formula & space group & method & result \\
\hline
V₂Y₂O₇ & P1̄ & hybrid DFT (HSE06) & max abs(m) in V atomic spheres 1.35 μ_B \\
(0 0 1) IrHf₂Ge surface & P2₁/m & DFT (r2SCAN) & surface energy per unit area 1.71 J/m² \\